## zinkosite (ZnSO₄), nitrogen-for-oxygen substitution, Wyckoff 4c, x = 0.35, y = 0.25, z = 0.45
HSE results
remark: By its imaginary polar vibration the perfect crystal would distort at 0 K, and these numbers are for the undistorted form
charge-state transition level (+/0) referenced to the VBM: 0.80 eV
charge-state transition level (+/0) under the CBM: 5.43 eV
charge-state transition level (0/-) referenced to the VBM: 2.22 eV
charge-state transition level (0/-) under the CBM: 4.01 eV

## amorphous InGaZnO₄, Sb substituting for In (Sb_In), site-averaged
r²SCAN results
remark: the same calculation in HSE06 failed its lab check; a learned potential made the glass
charge-state transition level (2+/+) referenced to the VBM: 1.68 eV
charge-state transition level (+/0) referenced to the VBM: 0.98 eV
charge-state transition level (2+/0) referenced to the VBM: 1.33 eV

## ordered TiPtSn₀.₅Si₀.₅ (#6), nitrogen-for-silicon substitution, 1a (0.25, 0, 0.24)
r²SCAN with HSE06 band edges results
remark: further charges may be stable
charge-state transition level (-/2-) referenced to the VBM: 0.74 eV
charge-state transition level (-/2-) under the CBM: 0.70 eV
charge-state transition level (2-/3-) referenced to the VBM: 1.05 eV
charge-state transition level (2-/3-) under the CBM: 0.38 eV

## Ca₅Sn₂As₆ (#55), arsenic vacancy, 4h site at (0.07, 0.39, 0.5)
DD-RSH-CAM results
remark: further charges may be stable
charge-state transition level (+/0) referenced to the VBM: 0.84 eV
charge-state transition level (+/0) under the CBM: 0.00 eV